DFT results

orthorhombic Li2GeTe3 in Cmc21 by r²SCAN+rVV10 => cell volume (24 atoms) 722.9 Å³
orthorhombic BaMnP2 in Amm2 by r2SCAN => unit cell volume (Z = 8) 764.5 Å³